compound  space group  functional  result
TlPbCeBr6  P-31c  HSE06  size of the largest magnetic moment inside any cerium atomic sphere 0.99 μB
Na2MgCdCl6  R3, rhombohedral  r2SCAN  electron band mass 0.54 m₀